Simulation summary

Hf3S2Se3Te [P1] was studied in HSE06+D3, where its mean distance from S to its 3 nearest neighbours equals 2.528 Å.